Simulation summary

We ran DFT (r2SCAN) on trigonal Ca6N3I2Cl in P-3m1, trigonal and found that its electrons per atom (filled shells, N 2p) is 4.9, its band centre from the valence band top (filled shells, N 2p) is -0.43 eV, its electrons per atom (filled shells, I 5p) is 5.7, its band centre from the valence band top (filled shells, I 5p) is -2.97 eV, its electrons per atom (filled shells, Cl 3p) is 5.8 and its band centre from the valence band top (filled shells, Cl 3p) is -4.76 eV.
We ran DFT (PBEsol) on a neutral gold vacancy defect in tetragonal Ti3Ru2Au in P4/mmm, tetragonal (24 atoms per supercell) and found that its density of states within about 0.4 eV of the Fermi level is 0.757 states/eV per atom.
When MgIr4Si6 in I-42m is calculated with DFT (r2SCAN), the plasma frequency is 3.22 eV, the rms Fermi velocity is 7.44 ×10⁵ m/s, the resistivity times mean free path is 36.0 ×10⁻¹⁶ Ω m², the lowest plasma frequency is 1.69 eV, the highest plasma frequency is 3.76 eV and the resistivity times mean free path along best axis is 26.3 ×10⁻¹⁶ Ω m².
When Sc8Mn3SnN2 in Amm2 (on the lattice of Sc8SnGe3N2) is calculated with hybrid DFT (HSE06), the calculated band gap is 0.00 eV.